Computed values

LaNi₄Si in Cmmm
functional: LDA
conventional cell volume: 162.0 Å³
number of atoms in the cell: 12

half-Heusler TaFeSb in F-43m
functional: WC
conventional cell volume (Z = 4): 206.7 Å³

RbZr₂(AsO₄)₃ in R-3c
functional: r²SCAN
conventional cell volume (hexagonal axes, 108 atoms): 1783 Å³

SrCoGaO₆ in P-31m
functional: PET-OMat-S (machine-learned potential)
conventional cell volume: 240.9 Å³
number of atoms in the cell: 18